{"compound": "SrNiPdGa2", "space_group": "I-4m2, no. 119", "method": "r2SCAN", "E_above_hull [meV per atom]": 73, "E_coh [eV/atom]": 3.79, "D(EF) [per eV per atom]": 0.60, "unenhanced Sommerfeld coefficient γ [mJ/(mol K²)]": 7.10, "mass per unit volume [g/cc]": 6.78}
{"compound": "Ca3Pd4Bi2", "space_group": "C2/m, no. 12", "method": "r2SCAN", "E_above_hull [meV per atom]": 78, "E_coh [eV/atom]": 3.73, "D(EF) [per eV per atom]": 0.26, "unenhanced Sommerfeld coefficient γ [mJ/(mol K²)]": 5.49, "mass per unit volume [g/cc]": 7.52, "E_form (SOC) [eV/atom]": -0.675}
{"compound": "LaPt2In2", "space_group": "P2_1/m, no. 11", "method": "r2SCAN", "E_above_hull [meV per atom]": 0.0, "E_coh [eV/atom]": 4.95, "D(EF) [per eV per atom]": 0.38, "unenhanced Sommerfeld coefficient γ [mJ/(mol K²)]": 4.45, "mass per unit volume [g/cc]": 11.68, "E_form (SOC) [eV/atom]": -0.911}
{"compound": "ZrNiPdAl5", "space_group": "I4mm, no. 107", "method": "r2SCAN", "E_above_hull [meV per atom]": 16, "E_coh [eV/atom]": 4.71, "D(EF) [per eV per atom]": 0.22, "unenhanced Sommerfeld coefficient γ [mJ/(mol K²)]": 4.16, "mass per unit volume [g/cc]": 5.36}
{"compound": "amorphous hafnium niobium silicon oxide (Hf0.61Nb0.34Si0.05O2.17)", "method": "r2SCAN+rVV10", "remark": "a learned potential made the glass", "S_vib(300 K) [k_B per atom]": 2.37, "zero-point energy per atom [meV per atom]": 71.3}
{"compound": "BaSrSi4", "space_group": "C2221", "method": "PBEsol", "direction-averaged CLTE at room temperature [ppm/K]": 11.00, "Grüneisen parameter at room temperature": 1.261, "heat capacity at room temperature under constant pressure [J/(mol K)]": 138.06, "298.15 K entropy [J/(mol K)]": 190.68}
{"compound": "YFe4Ge2", "space_group": "P4_2/mnm, no. 136", "method": "r2SCAN", "Cv(50 K) [J/(mol K)]": 42.0, "Cv(100 K) [J/(mol K)]": 104.3, "Cv(200 K) [J/(mol K)]": 150.5, "Cv(298 K) [J/(mol K)]": 163.1, "Cv(600 K) [J/(mol K)]": 171.5, "Cv(1000 K) [J/(mol K)]": 173.6}
{"compound": "Ba3Si6O12N2", "space_group": "P-3, no. 147", "method": "r2SCAN", "Cv(50 K) [J/(mol K)]": 71, "Cv(100 K) [J/(mol K)]": 163, "Cv(200 K) [J/(mol K)]": 292, "Cv(298 K) [J/(mol K)]": 375, "Cv(600 K) [J/(mol K)]": 497, "Cv(1000 K) [J/(mol K)]": 543}